tetragonal VAu (No. 123) | PBEsol+DMFT | Sommerfeld constant 13.372 mJ/(mol K²)
tetragonal BaSrCuO2Se (No. 139) | PBEsol+DMFT | Sommerfeld constant 4.920 mJ/(mol K²)
tetragonal CrNi14Pt (No. 123) | r2SCAN | E_hull 64 meV atom⁻¹ | cohesive energy (E_coh) 4.64 eV per atom | DOS(EF) 1.19 per eV per atom | bare linear specific-heat coefficient γb 44.8 mJ/(mol K²) | theoretical density 10.02 g/cc | spin-orbit-corrected formation energy per atom 0.004 eV per atom
orthorhombic BaCu5P3 (No. 63) | r2SCAN | E_hull 17 meV atom⁻¹ | cohesive energy (E_coh) 3.94 eV per atom | DOS(EF) 0.36 per eV per atom | bare linear specific-heat coefficient γb 7.65 mJ/(mol K²) | theoretical density 6.47 g/cc
triclinic Ni2Rh3Ir2 (No. 2) | r2SCAN | E_hull 35 meV atom⁻¹ | cohesive energy (E_coh) 5.68 eV per atom | DOS(EF) 1.29 per eV per atom | bare linear specific-heat coefficient γb 21.28 mJ/(mol K²) | theoretical density 14.72 g/cc | spin-orbit-corrected formation energy per atom 0.004 eV per atom
monoclinic Sr6Bi2AsS (No. 14) | r²SCAN+rVV10 | E_hull 102 meV atom⁻¹ | cohesive energy (E_coh) 3.64 eV per atom | DOS(EF) 0.28 per eV per atom | bare linear specific-heat coefficient γb 6.6 mJ/(mol K²) | theoretical density 4.78 g/cc | spin-orbit-corrected formation energy per atom -1.336 eV per atom
tetragonal Zr12TaIn3 (No. 123) | r2SCAN | E_hull 49 meV atom⁻¹ | cohesive energy (E_coh) 5.39 eV per atom | DOS(EF) 0.90 per eV per atom | bare linear specific-heat coefficient γb 33.9 mJ/(mol K²) | theoretical density 7.54 g/cc | spin-orbit-corrected formation energy per atom -0.179 eV per atom
orthorhombic BaYCuO3 (No. 57) | PET-MAD, harmonic, at constant volume, on a structure that the potential relaxed and DFT didn't | MLIP harmonic CV(298 K) 126.6 J/(mol K)